crystal & symmetry & case & theory & tensile surface stress averaged over directions [N/m] \\
\hline
Sc2PdCu & P4/mmm & (001) surface, ending in half a plane of Pd over Sc & r²SCAN & 0.4 \\
tetragonal ordered Mg0.5Zn0.5S & P-4m2 & (112) surface, terminated by MgZnS2 over MgZnS2 & r²SCAN & 0.1 \\
cubic Nb6SbTe & Pm-3 & (100) surface, terminated by half a plane of Nb2Te over Nb & r²SCAN & 1.2 \\
hcp Sc & P63/mmc & (10-10) surface, ending in Sc over Sc & r²SCAN & 0.7 \\
rhombohedral B13C2 & R-3m & (10-11) surface, terminated by half a plane of B over C & r²SCAN & 1.0 \\
monoclinic Ge2AsTe4 & C2/m & (20-1) surface, terminated by Te over Ge & r2SCAN+rVV10 & 0.1 \\
rhombohedral aluminum carbide & - & (10-11) surface, terminated by Al over C, Al and C & r²SCAN & 0.4 \\
orthorhombic CaMgAg & Pnma & (100) surface, terminated by Ca over Mg & r²SCAN & 0.8 \\
trigonal Zr6CN & P-31c & (10-10) surface, terminated by Zr4C over Zr4N2 & r²SCAN & 2.3 \\
orthorhombic Y2Ni2Sn & Immm & (001) surface, terminated by Y over Ni2Sn & r²SCAN & 2.1 \\
marcasite chromium diantimonide & - & (010) surface, terminated by Sb over Cr & r²SCAN & 0.9 \\
Ca3Ga5 & Cmcm & (100) surface, ending in Ca3Ga5 over Ca3Ga5 & r²SCAN & 1.0 \\
orthorhombic tantalum monohydride & Cccm & (111) surface, terminated by H over 2 Ta & r²SCAN & 5.4 \\
BaAuGa & P213 & (201) surface, ending in Au over Au and BaGa & r²SCAN & 0.0 \\
TbMgSn & I4/mmm & (110) surface, ending in half a plane of Mg over TbSn & r²SCAN & 0.6 \\
FeB-type hafnium monosilicide & Pnma & (210) surface, terminated by Si over Hf & r²SCAN & 2.0 \\
hexagonal ScZrIn & P6_3/mmc & (10-10) surface, terminated by ScIn over 2 Zr & r²SCAN & 2.6 \\
cubic CeRh3B & Pm-3m & (110) surface, terminated by half a plane of Rh over CeRhB & r²SCAN & 1.8 \\
tetragonal RuGa3 & P4_2/mnm & (111) surface, terminated by half a plane of Ga over Ga & r²SCAN & 1.4 \\
tetragonal Rh2CoSn & I4/mmm & (101) surface, terminated by half a plane of Co over Rh & r²SCAN & 0.3 \\
hexagonal BaAu5 & P6/mmm & (10-10) surface, terminated by half a plane of BaAu over Au & r²SCAN & 1.3 \\
monoclinic SnRuTe & P2_1/c & (010) surface, terminated by Sn over Te & r²SCAN & 0.3 \\
cubic Zr4Ir2N & Fd-3m & (100) surface, terminated by half a plane of Zr over Zr & r²SCAN & 2.4 \\
tetragonal SrCu2SiS4 & I-42m & (001) surface, terminated by half a plane of Cu over 2 S & r²SCAN & 0.3 \\
rhombohedral ordered Sn0.5Ge0.5Te & R-3m & (10-14) surface, terminated by SnGeTe2 over SnGeTe2 & r2SCAN+rVV10 & -0.6 \\
orthorhombic MgW2O6 & Pmn2_1 & (210) surface, terminated by O over O and W2O & r2SCAN+U & -0.2 \\
orthorhombic CaAu & Cmcm & (110) surface, terminated by Ca over Au & r²SCAN & 0.8 \\
monoclinic titanium trisulfide & P2_1/m & (100) surface, terminated by S over S and Ti & r2SCAN+rVV10 & 0.1 \\
hexagonal Ca5Ni15B4 & P6_3/mmc & (10-10) surface, terminated by Ca5Ni5B2 over 8 Ni & r²SCAN & 1.5 \\
tetragonal YPt3P & P4mm & (100) surface, terminated by half a plane of YPt over Pt2P & r²SCAN & 1.9 \\
hexagonal TiNb4S8 & P6_3/mmc & (0001) surface, terminated by half a plane of Ti over 4 S & r²SCAN & -0.3 \\
PrNi2Ge2 & I4/mmm & (001) surface, ending in half a plane of Pr over Ge & r²SCAN & 1.2 \\